{"compound": "hexagonal NaRb₂P", "space_group": "P6₃/mmc, No. 194", "system": "(101̄0) slab, slab thickness = 4.6 Å", "method": "BLYP", "E_vac − EF [eV]": 0.62}
{"compound": "orthorhombic AlZn₅Cu₆", "space_group": "Cmmm, No. 65", "system": "(010) slab, slab thickness = 12.6 Å", "method": "r2SCAN+rVV10", "E_vac − EF [eV]": 4.89}
{"compound": "rhombohedral Zr₃N", "space_group": "R3̄c, No. 167", "system": "(112̄3) slab", "method": "r2SCAN", "E_vac − EF [eV]": 3.74}
{"compound": "tetragonal ZnZr₄Hf", "space_group": "P4/mmm, No. 123", "system": "(110) slab, slab thickness = 4.4 Å", "method": "PBEsol", "E_vac − EF [eV]": 3.97}